{"formula": "amorphous Si0.66Mg0.18La0.16Ox", "xc": "HSE06 hybrid DFT", "remark": "a learned potential made the glass", "calculated gap with tail states [eV]": 5.785}
{"formula": "G-phase Hf6Pd16Si7", "case": "C_i", "xc": "DFT-LDA", "binding energy of one added C atom [eV]": 1.79, "volume that one added C atom takes up [Å³]": -0.3, "change of the cell's net moment with one C atom added [μB]": 0.00}
{"formula": "Pb2MnTeO6", "sg": "Fm-3m", "xc": "DFT (PBEsol)", "remark": "not the ground state", "largest spin moment on one atom [μB]": 4.022}
{"formula": "Ca2Rh3Cu2B4", "sg": "Fmmm", "xc": "DFT (PBEsol)", "density of states within about 0.4 eV of the Fermi level [states/eV per atom]": 0.366, "shear modulus (Hill average) [GPa]": 64.18, "Young's modulus (Hill average) [GPa]": 167.9, "Poisson's ratio (Hill average)": 0.308, "longitudinal speed of sound in a polycrystal [km/s]": 5.976, "transverse speed of sound in a polycrystal [km/s]": 3.146}
{"formula": "Ti2W", "sg": "P-3m1", "xc": "r2SCAN meta-GGA", "interband ε2 (3 eV)": 17, "interband ε2 (5 eV)": 13}
{"formula": "YScSi2O7", "sg": "C2", "xc": "r2SCAN meta-GGA", "shear modulus [GPa]": 68.0, "Young's modulus [GPa]": 178, "Poisson ratio": 0.31, "density [g/cm³]": 3.75, "hydrostatic bulk modulus [GPa]": 150, "universal anisotropy index": 1.0}
{"formula": "Ba2Cu2FeF12", "sg": "P-1", "xc": "r²SCAN+U", "energy above hull [meV/atom]": 0.0, "density [g/cm³]": 5.04}
{"formula": "ordered In0.25Al0.75Sb", "sg": "P-43m", "case": "CB electrons", "xc": "HSE06+SOC", "highest power factor over relaxation time (300 K) [×10¹⁰ W/(m K² s)]": 19, "highest power factor over relaxation time (600 K) [×10¹⁰ W/(m K² s)]": 65, "highest power factor over relaxation time (900 K) [×10¹⁰ W/(m K² s)]": 120}
{"formula": "tungsten disulfide", "sg": "P-6m2", "case": "Pr_W, site 1a at 0 0 0", "xc": "r²SCAN+rVV10 with HSE06 band edges", "remark": "further charges may be stable; 4f levels left out", "transition level above valence band (0/-1) [eV]": 0.28, "transition level below conduction band (0/-1) [eV]": 1.40}
{"formula": "YCo2CmO6", "sg": "Pmc21", "xc": "HSE06 hybrid DFT", "calculated band gap [eV]": 2.62}
{"formula": "BaPbO2", "sg": "P21/c", "xc": "r²SCAN shifted to the HSE06 gap", "refractive index at long wavelengths": 2.24, "electronic permittivity": 5.04, "refractive index at 589 nm": 2.37, "birefringence at long wavelengths": 0.042, "birefringence at 589 nm": 0.037, "Abbe number": 12}
{"formula": "Bi2Se3", "sg": "Fddd", "xc": "r²SCAN+rVV10", "density [g/cm³]": 7.08, "cohesive energy [eV/atom]": 3.05, "experiment": "Bi2Se3 (R-3m): density 7.27 g/cm³ (solid at its melting point), cohesive energy 2.62 eV per atom (heats of formation)"}